First-principles data

With r2SCAN+U, we obtain for Ba2NiIrO6 in C2/m a unit cell volume of 547.6 Å³ and a number of atoms in the cell of 40.

Calculations on CoSn-type TlPt with r2SCAN+rVV10 yield a unit cell volume (6 atoms) of 129.1 Å³ and a volume per atom of 21.51 Å³.

Calculations on HgZn2SSe2 in Cm with MACE-MPA-0 (machine-learned potential) yield a cell volume (12 atoms) of 296.0 Å³.

With PBEsol, we obtain for Ga₂AlAg₃S₆ in P31c a unit cell volume of 436.6 Å³, a number of formula units Z of 2 and a volume per atom of 18.19 Å³.

Calculations on Pb₃CdS₃Se in R3m with r2SCAN yield a unit cell volume (hexagonal axes, Z = 3) of 790.8 Å³ and a volume per atom of 32.95 Å³.

With PBE, we obtain for NbHfN₂ in P6̄ a unit cell volume (12 atoms) of 145.7 Å³.

Calculations on AgMo2AsS3 in Pm with r2SCAN+rVV10 yield a volume of the conventional unit cell (7 atoms) of 141.5 Å³.

Calculations on NiBiO₃ in R3 with r2SCAN+U yield a unit cell volume (hexagonal axes, 30 atoms) of 369.3 Å³.

With PBEsol, we obtain for L11 AgPt a volume of the conventional unit cell (hexagonal axes, 6 atoms) of 93.60 Å³.

With r2SCAN, we obtain for ordered Cd₀.₅Zn₀.₅Se in Pna2₁ a cell volume V (16 atoms) of 410.1 Å³.

With r2SCAN, we obtain for SrCaGe4O10 in P1 a volume of the conventional unit cell of 188.0 Å³ and a number of formula units Z of 1.

With r2SCAN, we obtain for In3SnO6 in Cmc21 a volume of the conventional unit cell of 514.8 Å³ and a number of atoms in the cell of 40.

Calculations on TiBH in R-3m with PBEsol yield a cell volume (hexagonal axes) of 138.2 Å³ and a number of atoms in the cell of 18.

With PBE+D3(BJ), we obtain for InGa3S4 in P3m1 a unit-cell volume of 180.4 Å³, a number of atoms in the cell of 8 and a volume per atom of 22.55 Å³.

With r2SCAN+rVV10, we obtain for Sn₂NbS₆ in C2/m a unit cell volume of 402.2 Å³ and a number of formula units Z of 2.

With r2SCAN, we obtain for SnCaO₃ in C2/m a cell volume V of 301.8 Å³ and a number of formula units Z of 4.